We ran r2SCAN on tetragonal GaAsO4 (I41md, tetragonal) and found that its nearest neighbours (As–O) is 1.77 Å and its nearest neighbours (Ga–O) is 1.93 Å.
When tetragonal UNiGa5 (P4/mmm, tetragonal) is calculated with TM (remark: not the ground state; doubtful), the net magnetic moment is 0.2 μB/atom.
When the orthorhombic RbPS3(110) surface (Immm, orthorhombic) (10.7 Å film) is calculated with HSE06, the surface ionization energy is 5.9 eV.
We ran r2SCAN on tetragonal NiPdGaAl (P4mm, tetragonal) and found that its interband ε2 (0.5 eV) is 19, its interband ε2 (0.75 eV) is 8.5, its interband ε2 (1 eV) is 5.7, its interband ε2 (1.25 eV) is 5.3, its interband ε2 (1.5 eV) is 3.9 and its interband ε2 (2 eV) is 6.5.